Calculated properties

Formula  Symmetry  Case  Method  γ [mJ/(mol K²)]
cubic CrRh3  Pm-3m, #221  +1% biaxial strain in the (001) plane  PBEsol+DMFT  31.192
Co2AgSi4  R-3m  -  PBEsol+DMFT  7.707
orthorhombic WIrCo2  Cmcm, #63  +1.6% biaxial strain in the (010) plane  PBEsol+DMFT  15.080
orthorhombic Co2RuNiCu3  Fmm2, #42  -  PBEsol+DMFT  73.78